* Si2CGe [P3m1], (11-20) surface, 6.9 Å film: DFT-PBE surface energy 0.27 J/m²
* scandium aluminum nitride Sc₄AlN₅ [C2/m, monoclinic], (100) surface, d_slab = 13.5 Å: DFT-PBEsol surface energy 3.59 J/m²
* InGaS3 [R3c], (11-20) surface, 12.7 Å film: DFT-r2SCAN (remark: doubtful: the cells may differ in a second way, such as a distortion that only some of them made, so their differences needn't come from the stated change) surface energy 0.12 J/m²
* Pd [Fm-3m], (111) surface, 6.7 Å film: DFT (LDA) (remark: doubtful: it includes the strain energy of another functional's geometry) surface energy 1.94 J/m² [measured: Pd (fcc, Fm-3m): mean surface energy 2.1 J/m²]
* intermetallic TiRuNiAl(110) slab [P4mm, tetragonal], d_slab = 8.6 Å: SevenNet-l3i5 (machine-learned potential) surface energy 1.58 J/m²
* iridium silicide Ir₂Si [Fm3̄m, cubic], (100) surface: DFT-PBE surface energy 2.09 J/m²
* PdSbTe(100) slab [P2₁3, cubic]: DFT-r2SCAN surface energy 0.43 J/m²
* PrPd2Al3 [P6/mmm], (20-21) surface: DFT-r2SCAN surface energy 1.52 J/m²
* intermetallic Y₂MgNi₂(221) slab [P4/mbm, tetragonal], spin-unpolarized: DFT-r2SCAN surface energy 1.29 J/m²
* lanthanum rhodium silicide LaRh₂Si₂ [I4/mmm, tetragonal], (103) surface: DFT-r2SCAN surface energy 1.39 J/m²
* Fe2S3 [R-3c], (0001) surface, 9.1 Å film: PET-MAD-S 1.6 (machine-learned potential) surface energy 1.46 J/m²
* FOSc(120) slab [Fddd, orthorhombic]: DFT-r2SCAN surface energy 1.07 J/m²
* zinc-blende GaAs [F-43m], (110) surface, 8.0 Å film: WC (remark: doubtful: it includes the strain energy of another functional's geometry) surface energy 0.67 J/m² [measured: surface energy 0.73 J/m² (single crystal, (110) face, indentation bend fracture)]
* CN₂Ti₃(101̄0) slab [P3̄m1, trigonal], d_slab = 10.5 Å: DFT-PBE surface energy 2.95 J/m²
* NbAs [P-6m2], (11-20) surface: r²SCAN+rVV10 surface energy 2.34 J/m²
* half-Heusler BiLaPt(110) slab: r²SCAN+rVV10 surface energy 1.10 J/m²